r2SCAN run on CuZrHf₂ (space group P4/mmm, No. 123) finished: E_hull = 53 meV/atom, cohesive energy E_c = 5.64 eV/atom, total density of states (TDOS) at E_F = 0.67 per eV per atom, γ_band = 6.32 mJ/(mol K²), density = 10.79 g/cc, formation enthalpy with spin-orbit coupling = -0.070 eV/atom
r2SCAN run on ordered ScTe₀.₅Se₀.₅ (space group R3m, No. 160) finished: E_hull = 43 meV/atom, cohesive energy E_c = 4.78 eV/atom, total density of states (TDOS) at E_F = 0.12 per eV per atom, γ_band = 0.58 mJ/(mol K²), density = 5.43 g/cc, formation enthalpy with spin-orbit coupling = -1.563 eV/atom
r2SCAN run on In₅Sc₄Ba (space group P4/mmm, No. 123) finished: E_hull = 64 meV/atom, cohesive energy E_c = 3.51 eV/atom, total density of states (TDOS) at E_F = 0.63 per eV per atom, γ_band = 15.0 mJ/(mol K²), density = 5.93 g/cc
r2SCAN run on Th₅AsS₄ (space group Immm, No. 71) finished: E_hull = 9 meV/atom, cohesive energy E_c = 6.38 eV/atom, total density of states (TDOS) at E_F = 0.62 per eV per atom, γ_band = 14.7 mJ/(mol K²), density = 9.36 g/cc, formation enthalpy with spin-orbit coupling = -1.932 eV/atom
r2SCAN run on Sr2AgAu6Al (space group C2/m) finished: E_hull = 80 meV/atom, cohesive energy E_c = 3.58 eV/atom, total density of states (TDOS) at E_F = 0.32 per eV per atom, γ_band = 7.5 mJ/(mol K²), density = 10.49 g/cc, formation enthalpy with spin-orbit coupling = -0.523 eV/atom
r2SCAN run on RbEu4F10 (space group I4/mmm) finished: E_hull = 0.0 meV/atom, cohesive energy E_c = 5.23 eV/atom, total density of states (TDOS) at E_F = 1.08 per eV per atom, γ_band = 38.1 mJ/(mol K²), density = 5.81 g/cc
r2SCAN run on Sc2InGa (space group Pmma) finished: E_hull = 66 meV/atom, cohesive energy E_c = 3.88 eV/atom, total density of states (TDOS) at E_F = 0.41 per eV per atom, γ_band = 3.84 mJ/(mol K²), density = 5.56 g/cc
r2SCAN run on Bi₄Pd₁₅Mg (space group P4/mmm, No. 123) finished: E_hull = 10 meV/atom, cohesive energy E_c = 3.90 eV/atom, total density of states (TDOS) at E_F = 0.42 per eV per atom, γ_band = 20.0 mJ/(mol K²), density = 12.12 g/cc, formation enthalpy with spin-orbit coupling = -0.241 eV/atom